Calculated properties

Q: What does DFT-r2SCAN give for TaFeGe (Pnma)?
A: The vibrational free energy (50 K) is 34 meV/atom, the vibrational free energy (100 K) is 31 meV/atom, the vibrational free energy (200 K) is 14 meV/atom, the vibrational free energy (298 K) is -13 meV/atom, the vibrational free energy (600 K) is -140 meV/atom and the vibrational free energy (1000 K) is -367 meV/atom.

Task: estimate the DFT-HSE06 result for Ge15Se63.8S21.2 glass (remark: a learned potential made the glass).
Answer: calculated gap without tail states 2.497 eV

Task: estimate the DFT-r2SCAN result for Cr5P3 (P63/mcm).
Answer: volume 11.9 Å³/atom

Q: What does r2SCAN+rVV10 give for RbK3Cu2P2 (Pm)?
A: The energy of formation is -0.42 eV/atom.

Task: estimate the DFT-r2SCAN result for CsTiTeSe (Cc).
Answer: transverse speed of sound in a polycrystal 1.174 km/s and elastic Debye temperature 114.6 K

Task: estimate the DFT-PBEsol result for a (321)-oriented surface of Ta3Rh (Pm-3n).
Answer: work function 4.09 eV

Q: What does r2SCAN+rVV10 with HSE06 band edges give for Ir (111)/Bi2O3 (−101) (bismite structure)?
A: The electron barrier is 1.93 eV.

Task: estimate the vdW-DF3-opt1 result for Mo2N (R-3m).
Answer: density of states within about 0.2 eV of the Fermi level 0.570 states/eV per atom and mean Fermi velocity 4.084 10⁵ m/s

Q: What does r2SCAN+rVV10 give for Rb2La2PaS6 (C2/m)?
A: The energy of formation is -2.10 eV/atom.

Q: What does DFT-HSE06 give for a complex of a substitutional B impurity at the Al site and a vacancy on the Al sublattice in wurtzite aluminium nitride (P63mc) (remark: B_Al–v_Al can rearrange into a lower defect; shallow levels aren't counted)?
A: The lowest stable charge is -3 e.

Task: estimate the r2SCAN+rVV10 result for a (101)-oriented surface of silver gallium ditelluride (P-4m2) (top layer Te, then Te and AgGa).
Answer: work function 5.87 eV

Task: estimate the DFT-HSE06 result for Ba2Ti3Nb4O18 (P21/c).
Answer: net moment 0.00 μB/atom